DFT results

GAM predicts that K$_{3}$HCl$_{2}$ in P$\bar{3}$m1 has a Debye temperature from elastic constants of 242.3 K.
r2SCAN meta-GGA gives AuTm in Cmcm a density of states at the Fermi level of 0.67 per eV per atom.
PET-OMat-S (machine-learned potential) predicts that ZnFe$_{3}$ in Cmmm has an atomic volume of 11 Å3/atom.
r2SCAN+D3(BJ)-ATM predicts that Zn2GeO4 in I-42m has a ΔE$_{f}$ of -1.7 eV/atom.
r2SCAN meta-GGA gives Ru$_{2}$Si in Pnma (at a temperature of 600 K) a cutoff frequency for 50% of the phonon heat transport of 79 cm-1 and a cutoff frequency for 90% of the phonon heat transport of 186 cm-1.
r2SCAN+rVV10 shifted to the HSE06 gap predicts that PuSr$_{2}$S$_{4}$ in Pbam has a n$_{∞}$ of 2.41, an electronic contribution to the dielectric constant of 5.80, a refractive index at 589 nm of 2.66, an optical birefringence (λ → ∞) of 0.159, a birefringence at 589 nm of 0.233 and a direct absorption onset at α = 1 μm⁻¹ of 1.80 eV.
r2SCAN+rVV10 gives Y6BiAs2Te3 in C2/m an atomic volume of 28 Å3/atom.
r2SCAN+U gives Ta$_{2}$NiO$_{6}$ in P4$_{2}$/mnm a Ni 3d electron count per atom (filled states) of 8.2, a DOS-weighted average of E − E$_{VBM}$ over occupied Ni 3d states of -2.40 eV, a Ta 5d electron count per atom (filled states) of 2.3, a DOS-weighted average of E − E$_{VBM}$ over occupied Ta 5d states of -4.10 eV, an O 2p electron count per atom (filled states) of 5.0 and a DOS-weighted average of E − E$_{VBM}$ over occupied O 2p states of -2.77 eV.
r2SCAN meta-GGA gives Al$_{2}$Cu$_{2}$Ni$_{2}$TiHf in P$\bar{4}$m2 an EFG tensor eigenvalue V$_{zz}$ for Hf of -3.27 ×10²¹ V/m², a (V$_{xx}$ − V$_{yy}$)/V$_{zz}$ at the Hf site of 0.00, a Hf quadrupolar coupling magnitude of 266 MHz, a highest NQR transition frequency for Hf of 57.0 MHz, an EFG tensor eigenvalue V$_{zz}$ for Ti of 0.86 ×10²¹ V/m² and a (V$_{xx}$ − V$_{yy}$)/V$_{zz}$ at the Ti site of 0.00.
r2SCAN+rVV10 predicts that the Rh(110)/single-layer WSe$_{2}$ junction has a W$_{ad}$ (unrelaxed) of 1.36 J/m², a monolayer–substrate separation of 2.29 angstrom and a contact work function of 4.54 eV.
r2SCAN+SOC predicts that conduction electrons in InBiTe$_{2}$ in R3m (remark: The undoped crystal's own electrons and holes change the coefficient by 10 μV/K or more up to 10²⁰ per cm³ at 300 K, up to 10²⁰ at 600 K and up to 10²⁰ at 900 K, and the second set's often at heavier doping and lower temperature too. Those values, of which some even have their sign reversed, hang on the overlap, and on giving electrons and holes the same relaxation time. r2SCAN can close a real gap. HSE06 gives these bands no gap) has a Seebeck coefficient S at room temperature and doping concentration 1e+18 cm⁻³ of 9 μV K⁻¹, a Seebeck coefficient S at room temperature and doping concentration 1e+19 cm⁻³ of 3 μV K⁻¹, a Seebeck coefficient S at room temperature and doping concentration 1e+20 cm⁻³ of -43 μV K⁻¹ and a Seebeck coefficient S at room temperature and doping concentration 1e+21 cm⁻³ of -41 μV K⁻¹.
r2SCAN+rVV10 predicts that Ba4RhI5 in C2/m has an avg. Bader vol. (Ba) of 29.3 Å³, an avg. Bader vol. (Rh) of 42.1 Å³ and an avg. Bader vol. (I) of 56.8 Å³.